{"compound": "ordered Cs₀.₄Li₀.₆I(311̄) surface", "space_group": "C2/m", "system": "terminated by Li over Cs, from the bulk band edges", "method": "r2SCAN+rVV10", "surface ionization potential [eV]": 5.63}
{"compound": "HgCuAgGeS₄(103) surface", "space_group": "I4̄", "system": "terminated by Ag over S, from the bulk band edges", "method": "r2SCAN", "surface ionization potential [eV]": 5.49}
{"compound": "Zn₇CaO₈(112̄0) surface", "space_group": "P3m1", "system": "terminated by O over Zn₄O₂, from the bulk band edges", "method": "HSE06", "surface ionization potential [eV]": 7.21}
{"compound": "V₂TiBaO₈(101̄0) surface", "space_group": "P3̄m1", "system": "9.5 Å film", "method": "HSE06", "surface ionization potential [eV]": 8.34}
{"compound": "NbCu₃Te₃Se(101̄1) surface", "space_group": "R3m", "system": "terminated by half a plane of Cu over 2 Te, from the bulk band edges", "method": "HSE06", "surface ionization potential [eV]": 4.57}
{"compound": "CdTe(010) surface", "space_group": "Pbca", "system": "4.6 Å film", "method": "HSE06", "surface ionization potential [eV]": 6.15, "experimental value": "CdTe (phase not stated): surface ionisation energy 5.78 eV (p-type, quoted as hole affinity)"}
{"compound": "8H-ZnS", "space_group": "P63mc", "system": "(21-30) surface, ending in half a plane of Zn2S2 over Zn3S3, from the bulk band edges", "method": "r2SCAN", "surface ionization potential [eV]": 6.43, "experimental value": "ZnS (phase not stated): surface ionisation energy 7.5 eV (photothreshold)"}
{"compound": "orthorhombic InLaO₃(001) surface", "space_group": "Pnma", "system": "terminated by 2 O over O, from the bulk band edges", "method": "r2SCAN", "surface ionization potential [eV]": 5.80}